Crystal; Symmetry; Case; Method; Result
U3Pt4Ga2; C2/m, monoclinic; -; r2SCAN; "unscreened plasma frequency 2.07 eV; Fermi-surface rms average of vF 2.21 ×10⁵ m/s; electrical resistivity times electron MFP 29.2 ×10⁻¹⁶ Ω m²; minimum unscreened plasma frequency 1.39 eV; largest principal plasma frequency 2.92 eV; best-axis ρλ 16.5 ×10⁻¹⁶ Ω m²"
MgCdGa; Pnma, orthorhombic; (101) facet; r2SCAN+rVV10; specific surface energy 0.88 J/m^2
VMn2; I4/mmm, tetragonal; -; SCAN; "DOS within ~0.2 eV of EF 1.047 states/eV per atom; mean Fermi velocity ⟨vF⟩ 3.380 10⁵ m/s"
YNi11Si; C2/m, monoclinic; neutral point defect V_Ni (next to 8 Ni and 2 Si), 26-atom simulation cell; r2SCAN; "mean radial shift ⟨Δr⟩ of the defect's first neighbours (negative if inward) -0.054 Å; maximum host-atom displacement 0.100 Å"
LiTlO; Pmmn, orthorhombic; -; r2SCAN+rVV10 shifted to the HSE06 gap; "long-wavelength refractive index 2.73; high-frequency dielectric constant 7.44; real part of the complex refractive index at 589 nm 4.09; optical birefringence (λ → ∞) 0.207; optical birefringence at 589 nm 1.600; absorption threshold for vertical transitions at α = 1 μm⁻¹ 1.61 eV"
Mg4Hf3VN8; R-3m, rhombohedral; double counting: fixed, bands: r2scan, kelvin: 600; r2SCAN+DMFT at 600 K with a fixed double counting, paramagnetic; "paramagnetic DMFT band gap 0.0 eV; largest screened local moment along one axis from paramagnetic DMFT 0.86 μB; largest equal-time local moment along one axis in DMFT 1.73 μB"
ZrTi2N; P63/mmc, hexagonal; (0001) facet; r2SCAN; specific surface energy 1.94 J/m^2
CeMoO4Cl; Pc; -; PBE; "lattice constant a 9.733 Å; unit-cell parameter b 5.941 Å; unit-cell edge length c 7.758 Å"
Ca3Ga2Al3; P63/mmc; -; r2SCAN; "nearest-neighbour Ga–Al distance 2.67 Å; nearest-neighbour Ca–Ga distance 3.01 Å"
NaLaSe2; R-3m, rhombohedral; T = 300 K; r2SCAN+rVV10; "third-order force as a percentage of the second-order force for classical thermal displacements 21; four-phonon scattering as a percentage of all scattering of heat-carrying phonons 13; percent of lattice heat conduction due to interband phonon tunneling 3"
LiZnPO4; Pna21; -; DD-r2SCANH with spin-orbit coupling; calculated bandgap 8.68 eV
Te7O6F30; P-1, triclinic; (100) facet; r2SCAN+rVV10; surface IP 10.06 eV